First-principles data

1. CaCo2O3 (Cmmm): MACE-MPA-0 (machine-learned potential) unit-cell volume (12 atoms) 151.0 Å³
2. BiAlO2Te (I4mm): DFT (LDA) unit-cell volume (10 atoms) 172.2 Å³
3. Ti2Au (I4/mmm): vdW-DF-cx unit-cell volume (Z = 2) 99.87 Å³
4. Sc3PtCu2 (P4/mmm): DFT-PBEsol unit-cell volume 100.9 Å³, number of formula units Z 1, volume per atom 16.82 Å³
5. BaB2HfO6 (R-3): rSCAN unit-cell volume (hexagonal axes, Z = 3) 385.5 Å³, volume per atom 12.85 Å³
6. CsZr10O4N8 (P21/m): DFT-r2SCAN unit-cell volume (46 atoms) 644.9 Å³, volume per atom 14.02 Å³
7. GaSbSSe2 (P3m1): r2SCAN+D3(BJ) unit-cell volume (5 atoms) 116.9 Å³
8. Ga2Te3 (Cc): DFT-PBEsol unit-cell volume (Z = 4) 608.8 Å³, volume per atom 30.44 Å³
9. WCo2 (C2/m): DFT-HSE06 unit-cell volume 140.6 Å³, number of formula units Z 4
10. HgTe (F-43m): DFT-PBEsol (remark: doubtful) unit-cell volume 276.8 Å³, number of atoms in the cell 8
11. Fe2Pt7 (Fmmm): DFT-PBEsol unit-cell volume (Z = 4) 517.5 Å³
12. orthorhombic MnAl6: DFT-PBEsol unit-cell volume (28 atoms) 422.2 Å³